[r2SCAN+rVV10] Ga2TeSeS (Cc), at 600 K: cubic anharmonic force as a percentage of the harmonic force at classical thermal displacements = 25, percentage contribution of four-phonon processes to the scattering of heat-carrying phonons = 21, wave-like tunneling share of κ_L in percent = 6